We ran HSE06+D3 on C10H12N2O8S2 (#2) and found that its unit-cell volume is 350.8 Å³, its number of atoms in the cell is 34 and its volume per atom is 10.32 Å³. When LN-type zinc metatitanate is calculated with HSE06, the volume of the conventional unit cell (hexagonal axes) is 306.9 Å³ and the number of formula units Z is 6. We ran PBEsol on LuN2 (Fm-3m) and found that its unit-cell volume is 148.0 Å³ and its number of atoms in the cell is 12. We ran revPBE+D3 on C15 GdRh2 and found that its unit cell volume is 412.6 Å³ and its number of formula units Z is 8. When Cd5ZnSe2Te4 (#156) is calculated with r²SCAN, the unit-cell volume (12 atoms) is 383.2 Å³ and the volume per atom is 31.93 Å³. When CaV2O4 (#14) is calculated with r²SCAN+U, the volume of the conventional unit cell (Z = 4) is 296.5 Å³ and the volume per atom is 10.59 Å³. We ran r²SCAN-L on Cu6SnGe (#187) and found that its conventional cell volume is 108.8 Å³ and its number of formula units Z is 1. We ran SG4 on In4NAs3 (#156) and found that its unit cell volume is 197.5 Å³, its number of atoms in the cell is 8 and its volume per atom is 24.69 Å³. We ran LAK on Cu3Au-type HfPt3 and found that its unit cell volume is 66.25 Å³ and its number of formula units Z is 1. When Ta2Pt9Ni (#123) is calculated with PBEsol, the conventional cell volume is 179.5 Å³ and the number of formula units Z is 1. We ran r²SCAN+rVV10 on Y6UO12 (#148) and found that its conventional cell volume (hexagonal axes) is 795.7 Å³ and its number of atoms in the cell is 57. We ran r²SCAN on SnO2 (tin dioxide) (#227) and found that its unit cell volume is 690.9 Å³, its number of atoms in the cell is 24 and its volume per atom is 28.79 Å³.